First-principles data

Compound	Space group	Method	Heat of formation [eV per atom]
LiV4O4F	P21/m	r2SCAN+U	-2.31